Calculated properties

Ti2Sn3 (Cmce) by r2SCAN meta-GGA => formation enthalpy -0.3 eV per atom
Ag2Au6GeSb (C2) by DFT (PBEsol) => formation enthalpy 0.0 eV per atom
PdAu6Zn8 (R-3) by r2SCAN meta-GGA => formation enthalpy -0.2 eV per atom
Sr3Ca4Ag4 (Immm) by r2SCAN meta-GGA => formation enthalpy -0.2 eV per atom
Ag3ZrBr2Cl6 (C2/m) by r²SCAN+rVV10 => formation enthalpy -1.2 eV per atom
PdPtSi (P-62m) by r2SCAN meta-GGA => formation enthalpy -0.7 eV per atom
Ge6SSeTe4 (P3m1) by rSCAN (remark: doubtful: it includes the strain energy of another functional's geometry) => formation enthalpy -0.1 eV per atom
VNbGe4 (C2/m) by optB88-vdW (remark: doubtful: it includes the strain energy of another functional's geometry) => formation enthalpy -0.1 eV per atom
Tl2PbTcBr8 (P2/m) by r²SCAN+rVV10 => formation enthalpy -0.8 eV per atom
CsMg4SbBi2 (P4/mmm) by DFT-LDA => formation enthalpy -0.4 eV per atom
PtAg5 (P4/mmm) by DFT-LDA (remark: doubtful: it includes the strain energy of another functional's geometry) => formation enthalpy 0.0 eV per atom
Rb2KCl3 (P-3m1) by r2SCAN meta-GGA => formation enthalpy -2.2 eV per atom
La3Al3Ge2 (Cmcm) by r2SCAN meta-GGA => formation enthalpy -0.7 eV per atom
Ni5Ga2Al (I4/mmm) by r2SCAN meta-GGA => formation enthalpy -0.4 eV per atom
Li3LaGa2 (C2/m) by r2SCAN meta-GGA => formation enthalpy -0.4 eV per atom
RhAl3 (Pmmn) by HSE06 hybrid DFT (remark: doubtful: it includes the strain energy of another functional's geometry) => formation enthalpy -0.7 eV per atom
TlNbWO6 (Imma) by r2SCAN meta-GGA => formation enthalpy -2.3 eV per atom
Sc4Mg3Al (R-3m) by r2SCAN meta-GGA => formation enthalpy -0.2 eV per atom
Mg2TaPt4Si3 (P-4m2) by r2SCAN meta-GGA => formation enthalpy -0.7 eV per atom
MgAu2O4 (I41/a) by r²SCAN+D3(BJ) => formation enthalpy -1.0 eV per atom
MgAg12Zn6 (R-3) by r2SCAN meta-GGA => formation enthalpy 0.0 eV per atom
rock-salt PbTe (Fm-3m) by r²SCAN+rVV10 => formation enthalpy -0.5 eV per atom [observed: formation enthalpy = -70.7 kJ/mol (298 K)]
Ag2PdSn (P3m1) by LAK (remark: doubtful: it includes the strain energy of another functional's geometry) => formation enthalpy 0.1 eV per atom
Cu14ZnGe (Amm2) by r2SCAN meta-GGA => formation enthalpy 0.0 eV per atom